Calculated properties

formula & space group & functional & result \\
\hline
La$_{4}$MoSbSe$_{2}$ & No. 10 & hybrid DFT (HSE06) & cell volume V (8 atoms) 246.3 Å³ \\
TiFe$_{2}$Zn & No. 123 & DFT (r2SCAN) & cell volume V (4 atoms) 51.84 Å³ \\
LaAcN2 & Pc & r2SCAN+rVV10 & unit cell volume 159.4 Å³; number of atoms in the cell 8 \\
Mn$_{2}$GaO$_{6}$ & No. 60 & DFT (r2SCAN) & conventional cell volume 335.2 Å³; number of formula units Z 4; volume per atom 9.310 Å³ \\
Ta$_{3}$AlC & No. 63 & DFT (r2SCAN) & cell volume V 295.2 Å³; number of atoms in the cell 20 \\
Sc$_{2}$Ru$_{3}$In & No. 65 & PET-MAD-S 1.6 (machine-learned potential) & unit-cell volume 195.7 Å³; number of atoms in the cell 12; volume per atom 16.31 Å³ \\
Li$_{8}$Al$_{4}$As & No. 160 & DFT (PBE) & cell volume (hexagonal axes) 656.8 Å³; number of formula units Z 3; volume per atom 16.84 Å³ \\
K$_{12}$(AsO$_{5}$)(AsO$_{4}$)$_{3}$ & No. 1 & r2SCAN+rVV10 & volume of the conventional unit cell 567.9 Å³; number of atoms in the cell 33 \\
ordered Sn$_{0.25}$Ge$_{0.75}$Se & No. 221 & DFT (PBEsol) & unit-cell volume 183.0 Å³; number of atoms in the cell 8; volume per atom 22.87 Å³ \\
Tl$_{3}$ErSc$_{2}$Se$_{6}$ & No. 12 & r2SCAN+rVV10 & unit cell volume 633.6 Å³; number of formula units Z 2 \\
SnO & Pca21 & optB86b-vdW & unit cell volume 153.8 Å³; number of atoms in the cell 8; volume per atom 19.22 Å³ \\
rock-salt VC & Fm-3m & SevenNet-l3i5 (machine-learned potential) & unit cell volume 72.06 Å³; number of formula units Z 4 \\
Li$_{2}$BaP$_{2}$ & No. 139 & hybrid DFT (HSE06) & cell volume V (10 atoms) 197.1 Å³ \\
GeS & R3m & DFT (PBEsol) & volume of the unit cell (hexagonal axes) 116.0 Å³; number of atoms in the cell 6 \\
Pd$_{3}$Ru & No. 221 & DFT (PBEsol) & unit cell volume 56.82 Å³; number of atoms in the cell 4 \\
LuZrN$_{2}$ & No. 166 & optB86b-vdW & cell volume (hexagonal axes) 149.9 Å³; number of formula units Z 3; volume per atom 12.49 Å³ \\